crystal  space group  system  theory  remark  result
rhombohedral Li₂SrPuO₆  R-3  -  r2SCAN shifted to the HSE06 gap+SOC  -  computed onset above band gap 0.02 eV; onset of direct absorption at 10 per μm 2.27 eV; direct absorption at 589 nm 0.00 per μm; efficiency of an ideal solar cell 0.5 μm thick by direct absorption 15.8 %
monoclinic Ba₄TbPd₃O₁₂  C2/m  -  r2SCAN  -  nearest neighbours (Pd–O) 1.95 Å; nearest neighbours (Tb–O) 2.20 Å; nearest neighbours (Ba–O) 2.79 Å
rhombohedral SrZn(SO₄)₂  R-3  -  r2SCAN  -  static dielectric constant 9.5
K4P2S6  P21/c  -  r2SCAN+SOC  -  valence spin splitting 0.00 meV; valence spin splitting coefficient α 0.00 eV Å; conduction spin splitting 0.00 meV; conduction spin splitting coefficient α 0.00 eV Å
HoSeF  Pnma  at 600 K  r2SCAN  -  median speed (heat carriers along the worst direction) 1.4 km/s; median lifetime (heat carriers along the worst direction) 7.7 ps
triclinic NiV₂F₁₂  P-1  Ni_V⁰ defect, 45 atoms per supercell  r2SCAN  -  computed widest gap near the Fermi level 1.606 eV; computed gap between filled and empty levels 0.000 eV
β-TaNO  P2₁/c  -  r2SCAN  -  shortest distance from Ta to its first shell of neighbours 2.008 Å; longest distance from Ta to its first shell of neighbours 2.166 Å
rhombohedral BiMn₂InO₆  R3  -  r2SCAN+U  -  magnetisation 0.78 T
orthorhombic Fe₃Rh₃Pt₂  Pmmm  -  r2SCAN  -  shear modulus 105 GPa; Young's modulus 273 GPa; Poisson ratio 0.30; density 13.1 g/cm³; hydrostatic bulk modulus 228 GPa; universal anisotropy index 0.64
rhombohedral strontium dithionate  R3  -  r2SCAN+SOC  -  valence spin splitting 0.00 meV; conduction spin splitting 0.00 meV
Hg(NH2)Cl  Pmma  -  r2SCAN and r2SCAN+rVV10  -  electronic permittivity 3.61; ionic permittivity 6.71; refractive index 1.90; birefringence 0.180; reflectance below the gap 0.096; electronic polarisability 8.29 Å³ per formula unit
rhombohedral Sc₂TiVO₆  R3  at a temperature of 600 K  r2SCAN+U  -  lattice thermal conductivity (a) 5.7 W/(m K); lattice thermal conductivity (b) 5.7 W/(m K); lattice thermal conductivity (c) 5.7 W/(m K)
tetragonal BaMg₂PtGa  P4/mmm  -  r2SCAN  -  permittivity at 633 nm (ε1) 9.7; permittivity at 633 nm (ε2) 17
orthorhombic Hg₃PuO₂F₆  Cmmm  -  r2SCAN+rVV10  -  net magnetic moment 0.33 μB/atom
hexagonal HfMn₆Sn₆(10-11) surface  P6/mmm  12.2 Å thick layer  v2-sregTM  -  density of states within about 0.2 eV of the Fermi level 0.505 states/eV per atom; spin polarisation near the Fermi level -1.57 %; largest spin moment on one atom 3.046 μB
orthorhombic Ti₃Zn₂Al₂  Immm  -  r2SCAN  -  mean Bader basin volume (Ti) 12.9 Å³; mean Bader basin volume (Zn) 19.3 Å³; mean Bader basin volume (Al) 16.7 Å³
HgZn2Te3  Cc  Al on Zn's site, site 4a at 0.0 0.42 0.0  DD-RSH-CAM  -  transition level above valence band (+1/0) 1.79 eV; transition level below conduction band (+1/0) 0.00 eV
Hf₂Si/Si(110) Schottky junction, with Se segregation  -  -  r2SCAN with HSE06 band edges  this method failed its lab check  electron barrier 0.34 eV; hole barrier 0.78 eV
LiAl(NH2)4  P21/c  -  r2SCAN+rVV10  -  volume 8.4 Å³/atom
tetragonal Zn₈S₃Se₄Te  P4/mmm  -  PBEsol  -  reflectance at 589 nm 34.94 %; refractive index at 589 nm 3.849; extinction coefficient at 589 nm 0.391; refractive index at 193 nm 1.288; extinction coefficient at 193 nm 2.146
orthorhombic VFeSi  Pnma  -  r2SCAN  -  elastic constant (C44) 117 GPa; elastic constant (C55) 88.2 GPa; elastic constant (C66) 164 GPa
monoclinic Y₄CNSe₂  P2/m  -  r2SCAN  -  absorption of a small sphere in water (400 to 700 nm) 10 μm²/μm³; absorption of a small sphere in water (700 to 1350 nm) 13 μm²/μm³
Ti2GeO6  Ibam  -  r2SCAN  -  nearest neighbours (Ge–O) 1.74 Å; nearest neighbours (Ti–O) 1.80 Å
PrInO3  Pnma  -  r2SCAN  -  highest phonon frequency 618 cm-1; highest longitudinal phonon frequency at gamma 618 cm-1; mean phonon frequency 294 cm-1; Debye temperature of the mean phonon frequency 564 K; widest phonon gap 15 cm-1; zero point energy 54.7 meV/atom
monoclinic Ba₃CeCr₂O₉  C2  -  r2SCAN+U  -  electrons per atom (filled shells, Cr 3d) 4.0; band centre from the valence band top (filled shells, Cr 3d) -2.97 eV; electrons per atom (filled shells, O 2p) 5.0; band centre from the valence band top (filled shells, O 2p) -2.37 eV
monoclinic RbCrP₂Se₅S₂  C2  -  r2SCAN+rVV10 shifted to the HSE06 gap  -  computed onset above band gap 0.08 eV; onset of direct absorption at 10 per μm 2.90 eV; direct absorption at 589 nm 0.00 per μm; efficiency of an ideal solar cell 0.5 μm thick by direct absorption 10.5 %
orthorhombic ScZrCo₂Al(001) surface  Imm2  a half-occupied layer of Sc termination above Zr  r2SCAN  -  work function 3.36 eV
monoclinic Sr₂TmSbO₆  P2₁/c  -  r2SCAN  -  electron Frohlich coupling 2.10; electron polaron binding 130 meV; electron polaron mass 0.63 m_e; mean longitudinal polar phonon 60 meV
orthorhombic TlFeO₂Br₂  Pmm2  -  r2SCAN+U+rVV10  -  electron mass within layers 0.53 m_e; electron density of states mass 0.46 m_e; effective density of conduction states at 300 K 7.9e+18 per cm³; distance to the next conduction band of its spin 0.41 eV; hole mass 1.8 m_e; hole mass within layers 1.3 m_e
rhombohedral ZnScGaO₄  R3m  -  r2SCAN  -  elastic constant (C11) 286 GPa; elastic constant (C12) 148 GPa; elastic constant (C13) 131 GPa; elastic constant (C33) 284 GPa; elastic constant (C44) 65.0 GPa; elastic constant (C14) -7.7 GPa
CuInSiTe4  I-4  (100) surface  r2SCAN+rVV10  -  surface ionization energy 5.21 eV
monoclinic zirconium trisulphide  P2₁/m  As_S defect, crystallographic site 2e, x/a = 0.03, y/b = 0.25, z/c = 0.83  HSE06  -  transition level above valence band (+3/+2) 0.06 eV; transition level below conduction band (+3/+2) 1.92 eV; transition level above valence band (+2/+1) 0.50 eV; transition level below conduction band (+2/+1) 1.48 eV; transition level above valence band (+1/0) 1.15 eV; transition level below conduction band (+1/0) 0.84 eV